Calculated properties

formula & space group & theory & remark & result \\
\hline
TiV$_2$C$_2$ & R$\bar{3}$m, rhombohedral & r2SCAN & - & volume of the conventional unit cell (hexagonal axes, 15 atoms) 158.6 Å³ \\
Ca$_2$MgCdN$_2$I$_2$ & Cmm2, orthorhombic & PET-OMat-S (machine-learned potential) & - & volume of the conventional unit cell 427.2 Å³; number of formula units Z 2 \\
AgAlSiS4 & I-4 & r2SCAN & - & volume of the conventional unit cell 299.2 Å³; number of formula units Z 2 \\
TiVNi$_2$Si$_2$ & Pmn2$_1$, orthorhombic & r2SCAN & - & volume of the conventional unit cell (12 atoms) 150.0 Å³; volume per atom 12.50 Å³ \\
C$_{15}$H$_7$Cl$_2$N$_4$O$_2$ & P2$_1$/c, monoclinic & r2SCAN+D3(BJ) & - & volume of the conventional unit cell (Z = 4) 1357 Å³; volume per atom 11.31 Å³ \\
rock salt TbSe & - & PBEsol & - & volume of the conventional unit cell 189.1 Å³; number of formula units Z 4 \\
Fe$_7$Pd & R$\bar{3}$m, rhombohedral & HISS & - & volume of the conventional unit cell (hexagonal axes, Z = 3) 313.7 Å³ \\
YRh$_2$Sn & I4/mmm, tetragonal & r2SCAN & - & volume of the conventional unit cell (Z = 2) 144.0 Å³; volume per atom 18.00 Å³ \\
BaLa2MnS5 & I4/mcm & r2SCAN & - & volume of the conventional unit cell 889.2 Å³; number of atoms in the cell 36 \\
Bi$_6$O$_8$ICl & I4/mmm, tetragonal & PBEsol & - & volume of the conventional unit cell (32 atoms) 579.3 Å³; volume per atom 18.10 Å³ \\
In$_{24}$IrAs$_7$Se$_{24}$ & Cm, monoclinic & r2SCAN+rVV10 & - & volume of the conventional unit cell (112 atoms) 3258 Å³ \\
C10H10CoI & Cmcm & r2SCAN+rVV10 & - & volume of the conventional unit cell (88 atoms) 944.2 Å³; volume per atom 10.73 Å³ \\
LiSr$_4$CuO$_4$(CO$_3$)$_2$ & I$\bar{4}$2m, tetragonal & r2SCAN & - & volume of the conventional unit cell (Z = 2) 445.3 Å³; volume per atom 12.37 Å³ \\
RbBa$_2$TlI$_6$ & R3, rhombohedral & r2SCAN+SOC & - & volume of the conventional unit cell (hexagonal axes, 30 atoms) 1617 Å³ \\
Lu$_2$InGaO$_6$ & P$\bar{6}$m2, hexagonal & MACE-MPA-0+D3(BJ) (machine-learned potential) & - & volume of the conventional unit cell 128.5 Å³; number of atoms in the cell 10 \\
LiHfNO & Pmmn, orthorhombic & PBEsol & - & volume of the conventional unit cell (8 atoms) 83.89 Å³ \\
NpPt & Cmcm, orthorhombic & PBEsol & - & volume of the conventional unit cell (8 atoms) 170.4 Å³; volume per atom 21.30 Å³ \\
(N$_2$Se$_2$S)(CF$_3$SO$_3$) & P2$_1$/c, monoclinic & HSE06+D3 & - & volume of the conventional unit cell 804.4 Å³; number of atoms in the cell 52; volume per atom 15.47 Å³ \\
ZnAl$_2$GeAs$_4$ & I$\bar{4}$, tetragonal & r2SCAN+rVV10 & - & volume of the conventional unit cell (16 atoms) 360.0 Å³ \\
Lu$_4$N$_2$Te$_2$Se & C2/m, monoclinic & r2SCAN & - & volume of the conventional unit cell (Z = 2) 420.4 Å³ \\
MnFeB2 & Imm2 & HSE06 & doubtful: a missing or small moment may come from starting with too little spin, or none & volume of the conventional unit cell 65.11 Å³; number of atoms in the cell 8 \\
LaPt$_4$B$_4$ & P4$_2$/n, tetragonal & r2SCAN & - & volume of the conventional unit cell (Z = 2) 249.3 Å³ \\
CrFe$_3$As$_3$ & Cmcm, orthorhombic & r2SCAN+rVV10 & - & volume of the conventional unit cell 839.4 Å³; number of formula units Z 8 \\
LiCa4Ga3N6 & Im-3m & SOGGA11-X & - & volume of the conventional unit cell (Z = 2) 456.0 Å³ \\